DFT results

Q: What does r²SCAN+rVV10 give for Cs2PoTeO6 (space group Fm-3m)?
A: The unit cell volume (Z = 4) is 610.8 Å³ and the volume per atom is 15.27 Å³.